First-principles data

According to PET-OMAD-S+D3(BJ) (machine-learned potential), inverse spinel magnesium orthostannate (Imma, No. 74) has a volume of the unit cell (Z = 4) of 318.8 Å³ and a volume per atom of 11.39 Å³. According to r2SCAN+rVV10, Y6Ni2Cu (P-62m, No. 189) has a volume of the unit cell (9 atoms) of 214.8 Å³. At the HSE06 level, La11AgNb4O28 (Pm, No. 6) shows a volume of the unit cell of 656.5 Å³, a number of atoms in the cell of 44 and a volume per atom of 14.92 Å³. According to r²SCAN, hafnium(IV) silicate (P4/mmm, No. 123) has a volume of the unit cell (6 atoms) of 55.97 Å³ and a volume per atom of 9.329 Å³. According to r²SCAN, Ba3Zr2TiO9 (P4/mmm, No. 123) has a volume of the unit cell of 213.2 Å³ and a number of formula units Z of 1. At the r²SCAN level, KBeAlH6 (P312) shows a volume of the unit cell of 95.58 Å³, a number of atoms in the cell of 9 and a volume per atom of 10.62 Å³. According to r²SCAN, Cd4S3Se (Pm, No. 6) has a volume of the unit cell (16 atoms) of 419.5 Å³. According to PBEsol, Mg2CrMoO8 (Amm2, No. 38) has a volume of the unit cell of 301.9 Å³, a number of atoms in the cell of 24 and a volume per atom of 12.58 Å³. At the MACE-MPA-0 (machine-learned potential) level, Li2AuSb (F-43m) shows a volume of the unit cell (16 atoms) of 287.5 Å³. According to PBE+D4, Rb2BrI (P4/mmm) has a volume of the unit cell of 158.7 Å³ and a number of formula units Z of 1. At the r²SCAN level, TiVCP (P6_3mc, No. 186) shows a volume of the unit cell of 93.84 Å³ and a number of atoms in the cell of 8. At the r2SCAN+rVV10 level, FrCe2CuSe4 (Cmcm, No. 63) shows a volume of the unit cell (Z = 4) of 950.1 Å³. At the r2SCAN+rVV10 level, Mn2SbO6 (P4_2/mnm, No. 136) shows a volume of the unit cell (Z = 2) of 185.8 Å³. According to PBE+D3, SnSi2S6 (C2, No. 5) has a volume of the unit cell (Z = 2) of 425.1 Å³. According to r²SCAN, Cs2Li2NiPdSe4 (Pmm2, No. 25) has a volume of the unit cell (10 atoms) of 298.4 Å³. At the PBE level, beta-cobalt metal shows a volume of the unit cell (4 atoms) of 44.03 Å³. At the vdW-DF-C09 level, Ba2HfPbO6 (P4/mmm) shows a volume of the unit cell (10 atoms) of 152.2 Å³. At the PBEsol level, K2MnCl5Br (I4mm, No. 107) shows a volume of the unit cell (18 atoms) of 456.7 Å³. At the r2SCAN+rVV10 level, HfInS (P4/nmm, No. 129) shows a volume of the unit cell of 118.1 Å³, a number of formula units Z of 2 and a volume per atom of 19.69 Å³. According to SevenNet-0 (machine-learned potential), C49 titanium disilicide has a volume of the unit cell (12 atoms) of 172.2 Å³ and a volume per atom of 14.35 Å³. At the rVV10 level, Mo4S2Se3Te3 (P3m1, No. 156) shows a volume of the unit cell of 268.7 Å³ and a number of atoms in the cell of 12. At the PBE+SOC level, HfSiC2 (P63mc) shows a volume of the unit cell (8 atoms) of 106.3 Å³. At the r²SCAN level, NaInSTe (Cc, No. 9) shows a volume of the unit cell of 509.4 Å³, a number of atoms in the cell of 16 and a volume per atom of 31.84 Å³. According to r2SCAN+rVV10, CsTaMoSe2S2 (Pmm2, No. 25) has a volume of the unit cell (14 atoms) of 344.4 Å³.